First-principles data

1. C5H7N3O4 (P-1, no. 2): r²SCAN+rVV10 electron effective mass at 10° from the a axis 4.2 m_0, electron effective mass at 19° from the b axis 19 m_0
2. SrLa2SnO6 (R-3): r2SCAN meta-GGA in-plane (ab) electron effective mass 0.64 m_0, electron effective mass along c 0.46 m_0
3. Dy(OH)2Br (P21/m): r²SCAN+rVV10 electron effective mass me* at 7° to [101] 0.68 m_0, b-axis electron effective mass 1.0 m_0, electron effective mass me* at 13° to [10−1] 2.2 m_0
4. Cu3PdCl8 (C2/m): r²SCAN+rVV10 b-axis electron effective mass 6.8 m_0, electron effective mass along c 32 m_0
5. ZrRb4S4 (P4_2/nmc, no. 137): r²SCAN+rVV10 in-plane (ab) electron effective mass 0.64 m_0, electron effective mass along c 2.2 m_0
6. Cd3GeCl8 (R-3m, no. 166): r²SCAN+rVV10 in-plane (ab) electron effective mass 0.42 m_0, electron effective mass along c 0.51 m_0
7. Ba3TeO6 (R-3): r2SCAN meta-GGA in-plane (ab) electron effective mass 0.53 m_0, electron effective mass along c 0.59 m_0
8. Na2Rb3I3Cl2 (I4/mmm, no. 139): r²SCAN+rVV10 in-plane (ab) electron effective mass 0.38 m_0, electron effective mass along c 0.37 m_0
9. Be2MgSrH8 (P-3, no. 147): r2SCAN meta-GGA in-plane (ab) electron effective mass 0.60 m_0, electron effective mass along c 2.1 m_0
10. InGaBr4 (P2/c): r²SCAN+rVV10 effective electron mass at 3° to the ab-plane normal 0.50 m_0, b-axis electron effective mass 0.80 m_0, electron effective mass at 3° from the a axis 0.91 m_0
11. Sb7O5F11 (C2): r2SCAN meta-GGA conduction-band effective mass at 2° from the c axis 1.3 m_0, b-axis electron effective mass 4.2 m_0, effective electron mass at 2° to the a* axis 10 m_0
12. LiRb2AsO4 (Cmc2_1, no. 36): r2SCAN meta-GGA b-axis electron effective mass 0.43 m_0, electron mass parallel to the a-axis 0.49 m_0, electron effective mass along c 0.50 m_0
13. MoSr3O6 (P1, no. 1): r2SCAN meta-GGA electron effective mass me* at 16° to [10−1] 2.0 m_0, electron effective mass m* along a direction tilted 12° from the reciprocal axis b* 2.2 m_0, electron effective mass me* at 10° to [101] 6.9 m_0
14. C20H8Cl2N4O4 (P2_1/c, no. 14): r²SCAN+rVV10 electron mass parallel to the a-axis 3.8 m_0, b-axis electron effective mass 32 m_0
15. RhFeCuS4 (P4_122, no. 91): r2SCAN meta-GGA in-plane (ab) electron effective mass 0.66 m_0, electron effective mass along c 1.5 m_0
16. GaCdCl5 (C2/c, no. 15): r²SCAN+rVV10 effective electron mass at 4° to the ab-plane normal 0.33 m_0, electron effective mass at 4° from the a axis 0.44 m_0, b-axis electron effective mass 0.55 m_0
17. V3O4F2 (Pmn2_1, no. 31): r²SCAN+U electron mass parallel to the a-axis 4.3 m_0, electron effective mass along c 8.6 m_0, b-axis electron effective mass 10 m_0
18. PuAg2Rb3Cl9 (C2/m, no. 12): r²SCAN+rVV10 electron effective mass along [101] 1.9 m_0, b-axis electron effective mass 16 m_0, electron effective mass me* at 17° to [10−1] 18 m_0
19. C17H12N2O (P-1, no. 2): r²SCAN+rVV10 electron effective mass at 6° from the a axis 2.8 m_0, conduction-band effective mass at 11° from the c axis 5.8 m_0, electron effective mass m* along a direction tilted 3° from the reciprocal axis b* 44 m_0
20. IrFeAc2O8 (P-1, no. 2): r²SCAN+U electron effective mass along c 1.0 m_0, electron effective mass me* at 19° to [110] 18 m_0, electron effective mass me* at 5° to [1−10] 39 m_0
21. PbRbCsCl4 (I4mm, no. 107): r²SCAN+rVV10 in-plane (ab) electron effective mass 0.29 m_0, electron effective mass along c 5.1 m_0
22. La2SiO7C (P-1, no. 2): r2SCAN meta-GGA conduction-band effective mass at 7° from the c axis 12 m_0, effective electron mass at 7° to the a* axis 22 m_0, b-axis electron effective mass 30 m_0
23. AlAgCaF6 (P-31c, no. 163): r2SCAN meta-GGA in-plane (ab) electron effective mass 0.59 m_0, electron effective mass along c 0.67 m_0
24. C12H16N6O10 (P-1, no. 2): r²SCAN+rVV10 electron effective mass at 9° from the a axis 2.0 m_0, electron effective mass m* along a direction tilted 17° from the reciprocal axis b* 4.8 m_0